Computed values

According to r2SCAN+SOC, tetragonal ZnAu2Al (P4/mmm) has a cell volume V (4 atoms) of 62.84 Å³ and a volume per atom of 15.71 Å³.